Ga4AlInAs2Sb4 [C2] / LDA / volume of the unit cell 644.2 Å³ / number of atoms in the cell 24
Co8Ni [I4/mmm] / HSE12s (remark: doubtful: it relaxed to a cell whose proportions differ from the given one's by over 8%) / volume of the unit cell (Z = 2) 223.7 Å³
portlandite hydrated lime / MS2 / volume of the unit cell 54.20 Å³ / number of formula units Z 1
Sr2Pt4Si3 [I-4m2] / r²SCAN / volume of the unit cell (18 atoms) 350.5 Å³
SrPbTi2O6 [I-42m] / LDA / volume of the unit cell 232.3 Å³ / number of formula units Z 2 / volume per atom 11.61 Å³
CoAu2Ag [C2/m] / PET-OMat-S (machine-learned potential) / volume of the unit cell (8 atoms) 131.5 Å³ / volume per atom 16.43 Å³
BaPt2Cu3 [P6/mmm] / r²SCAN / volume of the unit cell 107.2 Å³ / number of atoms in the cell 6
B2 TiRh [Pm-3m] / PBEsol / volume of the unit cell (2 atoms) 28.95 Å³ / volume per atom 14.47 Å³
rock-salt ZrS [Fm-3m] / MACE-MPA-0 (machine-learned potential) / volume of the unit cell (8 atoms) 143.6 Å³
AuCuBr6 [P-3] / r²SCAN / volume of the unit cell 649.6 Å³ / number of atoms in the cell 24 / volume per atom 27.07 Å³
pyrochlore Y2Hf2O7 [Fd-3m] / SevenNet-l3i5 (machine-learned potential) / volume of the unit cell 1166 Å³ / number of formula units Z 8
AuInAg [R-3m] / MACE-MPA-0 (machine-learned potential) / volume of the unit cell (hexagonal axes, Z = 6) 417.2 Å³
Fr2AuAsCl6 [Fm-3m] / r2SCAN+rVV10 / volume of the unit cell 1120 Å³ / number of formula units Z 4
zinc rhodium oxide [Fd-3m] / LDA / volume of the unit cell (56 atoms) 598.3 Å³
Ru2As3P [Pm] / r²SCAN / volume of the unit cell 97.68 Å³ / number of formula units Z 1
Sr2Pt3AuSn4 [P-4m2] / r²SCAN / volume of the unit cell 236.1 Å³ / number of atoms in the cell 10
Cs4Ca2Cl4IBr3 [Amm2] / PBEsol / volume of the unit cell 1042 Å³ / number of formula units Z 2
molybdenum diphosphide [C2/m] / r2SCAN+SOC / volume of the unit cell (Z = 4) 175.7 Å³
NbWSe3S [Cm] / PBE+D3(BJ) / volume of the unit cell (24 atoms) 470.3 Å³
GaAlP2 [P3m1] / PBE+D3 / volume of the unit cell 82.36 Å³ / number of formula units Z 1 / volume per atom 20.59 Å³
Bi7O5F11 [C2] / vdW-DF-cx / volume of the unit cell 681.7 Å³ / number of formula units Z 2
FeMo3O6 [Pc] / r2SCAN+U / volume of the unit cell 235.4 Å³ / number of formula units Z 2
potassium hexafluorobismuthate [R-3] / PBE0 / volume of the unit cell (hexagonal axes) 601.9 Å³ / number of formula units Z 3
RbMgZnBO3Br2 [R3] / HSE06 / volume of the unit cell (hexagonal axes, Z = 3) 650.9 Å³